Computed values

With r²SCAN, we obtain for CsTl(SeO₄)₂ [No. 148] an in-plane (ab) electron effective mass of 0.62 m_e and a me* along c of 1.3 m_e.

With r2SCAN+U+rVV10, we obtain for KMnCl₄ [No. 15] an electron mass in a direction 14° away from the perpendicular to the b–c plane of 3.9 m_e and a me* at 14° from c of 20 m_e.

With r²SCAN, we obtain for BaNd₂Mo₄O₁₆ [No. 15] an effective mass of electrons at an angle of 4° to the crystallographic a axis of 6.4 m_e, an electron effective mass me* along the b direction of 22 m_e and an electron effective mass along a direction 4° from the reciprocal axis c* of 36 m_e.

With r2SCAN+rVV10, we obtain for C₆H₆N₆O₃ [No. 11] an electron effective mass me* along the b direction of 11 m_e and a me* along c of 23 m_e.

Calculations on C₂₈H₁₈N₆O₁₀Zn₂ [No. 2] with r2SCAN+rVV10 yield a conduction-band effective mass 15° off the ac-plane normal of 1.9 m_e and an effective mass of electrons at an angle of 9° to the crystallographic a axis of 7.3 m_e.

Calculations on Sr₅Si₂As₆ [No. 55] with r2SCAN+rVV10 yield a me* along c of 0.12 m_e, an electron effective mass me* along the b direction of 0.42 m_e and an electron effective mass along a of 0.49 m_e.

Calculations on NH₄La(C₂O₄)₂ [No. 14] with r2SCAN+rVV10 yield an effective mass of electrons at an angle of 2° to the crystallographic a axis of 1.5 m_e, an electron effective mass along a direction 2° from the reciprocal axis c* of 10 m_e and an electron effective mass me* along the b direction of 30 m_e.

With r2SCAN+rVV10, we obtain for Ba₄N₂IBr [No. 166] an in-plane (ab) electron effective mass of 0.52 m_e and a me* along c of 0.73 m_e.

With r2SCAN+rVV10, we obtain for C₆H₁₅Cl₃N₃P₃ [No. 2] an electron effective mass along a of 0.29 m_e and a me* at 3° from [011̄] of 14 m_e.

With r2SCAN+rVV10, we obtain for K₂AgAuS₂ [No. 12] an electron effective mass along a direction 9° from the reciprocal axis c* of 0.33 m_e, an effective mass of electrons at an angle of 9° to the crystallographic a axis of 0.42 m_e and an electron effective mass me* along the b direction of 0.98 m_e.

Calculations on KCr₃S₃ [No. 176] with r²SCAN yield an in-plane (ab) electron effective mass of 10 m_e and a me* along c of 0.47 m_e.

Calculations on RbAgPS₃ [No. 12] with r2SCAN+rVV10 yield an electron effective mass me* along the b direction of 0.25 m_e, a me* along c of 0.34 m_e and an effective mass of electrons normal to the (100) plane of 2.6 m_e.